Calculated properties

- HfTi3Si4 (P21/m): MACE-MPA-0 (machine-learned potential) cell volume 246.2 Å³, number of formula units Z 2
- gold(I) sulfide (Au₂S) (Pn3̄m): r2SCAN+rVV10 cell volume (6 atoms) 144.7 Å³
- Si₇C (Pmm2): GFN1-xTB (tight binding) cell volume (Z = 1) 150.5 Å³, volume per atom 18.81 Å³
- BaZrB2O6 (P21): r2SCAN meta-GGA cell volume (Z = 2) 223.2 Å³
- Sr3Ga2S6 (I4/mmm): r2SCAN meta-GGA cell volume (22 atoms) 527.1 Å³
- AcCuS₂ (P2₁/c): r2SCAN meta-GGA cell volume (16 atoms) 380.2 Å³
- L12 VIr₃: r2SCAN meta-GGA cell volume (Z = 1) 55.28 Å³
- Ag₂Hg₂GaAsSe₆ (Cm): r2SCAN meta-GGA cell volume (24 atoms) 628.6 Å³